First-principles data

| compound | space group | functional | unscreened Drude plasma energy [eV] | minimum principal-axis bare plasma energy ħω_p,min [eV] | energy of the lowest plasmon mode [eV] | width of the transparency window above the plasmon [eV] | solar absorptance α_s (opaque) [%] |
|---|---|---|---|---|---|---|---|
| Hg2PaCl5 | I4/mmm | r2SCAN+rVV10 | 2.41 | 0.13 | 2.71 | 1.00 | 65 |